DFT-r2SCAN run on ZrRh₆SiB₃ in P-6m2 finished: total spin moment = 0.00 μB per formula unit
DFT-PBEsol run on PuBr₃ in P6₃/m (remark: another spin order may be lower) finished: net moment = 5.0 μB/formula unit
DFT-r2SCAN run on Zr₂₄RuW₇N₄₈ in Cm finished: magnetic moment = 0.00 μB/formula unit
DFT-PBEsol run on SrBaRhO4 in I4mm (remark: doubtful) finished: total spin moment per formula unit = 0.86 μB
r²SCAN+rVV10 run on MnHfCl6 in R-3 (remark: other calculations of this phase find no net moment) finished: net magnetic moment = 5.00 μB/formula unit
DFT-r2SCAN run on Ba₅Lu₂Hf₂O₁₁F₂ in I4/mmm finished: magnetic moment per formula unit = 0.00 μB
PBEsol+SOC run on Y3Co2Zn in P4/mmm (remark: another spin order may be lower) finished: magnetic moment = 0.71 μB per formula unit
DFT-r2SCAN run on MgGe₃O₇ in P-1 finished: magnetic moment = 0.00 μB per formula unit
r²SCAN+rVV10 run on Lu2S3 in R-3c finished: magnetic moment = 0.00 μB per formula unit
r²SCAN+U run on Sr₂Ni₂O₅ in Pbam finished: total spin moment = 2.00 μB per formula unit
r²SCAN+U+rVV10 run on FrCoCl₃ in P6₃/mmc finished: total spin moment per formula unit = 0.00 μB
DFT-r2SCAN run on WNbIr₂Co₄ in Amm2 (remark: doubtful; another spin order may be lower) finished: magnetic moment = 2.84 μB per formula unit
DFT-r2SCAN run on Ti₆VAl₅ in P2/m finished: magnetic moment = 0.00 μB per formula unit
DFT-PBE run on PrTiO₂S in P4/mmm (remark: not the ground state) finished: total spin moment = 2.48 μB/formula unit
DFT (LDA) run on RhCo₂Cu₂Al in Imm2 (remark: another spin order may be lower) finished: magnetic moment per formula unit = 2.64 μB
DFT-PBE run on Sc₃HfV₆Si₆ in Amm2 (remark: another spin order may be lower) finished: total spin moment = 0.74 μB/formula unit
SCAN run on Ti₃Ru in Fm-3m (remark: other calculations of this phase find no net moment) finished: net moment = 2.93 μB/formula unit
PBE+D3(BJ) run on Mo₃ReS₅Se₃ in P3m1 finished: magnetic moment = 0.45 μB per formula unit
DFT-r2SCAN run on MnTaMoIr in P4/nmm (remark: doubtful; another spin order may be lower) finished: net magnetic moment = 3.08 μB/formula unit
BLYP run on Li₂FeO₂ in Immm (remark: other calculations of this phase find no net moment) finished: magnetic moment = 2.0 μB per formula unit
r²SCAN+rVV10 run on KLiO in P63/mmc finished: net magnetic moment per f.u. = 0.00 μ_B
optB88-vdW run on Co₂Al in Cmmm finished: net magnetic moment = 1.86 μB per formula unit
DFT-r2SCAN run on MgSnO₃ in Pm-3m finished: total magnetic moment = 0.00 μB per formula unit
DFT-PBEsol run on Ba₂LaRuS₃O₃ in Fmm2 (remark: another spin order may be lower) finished: net magnetic moment per f.u. = 2.02 μ_B